Calculations on NbPtS₂Se₂ [P3m1] with GFN1-xTB (tight binding) (remark: doubtful: it relaxed to a cell whose proportions differ from the given one's by over 8%) yield a unit cell volume (Z = 1) of 94.61 Å³.